Computed values

1. Mg2VPN4 (No. 42): DFT (PBEsol) formation energy per atom -0.81 eV/atom
2. Mg2TeSe (P4/mmm): hybrid DFT (HSE06) calculated band-gap energy 1.43 eV